Calculated properties

* ordered Si0.5Sn0.5(10-10) slab in P-3m1, 14.7 Å film, hydrogen-capped: HSE nucleus-to-nucleus film thickness excluding hydrogen atoms 13.40 Å, shortest distance between non-H atoms 2.334 Å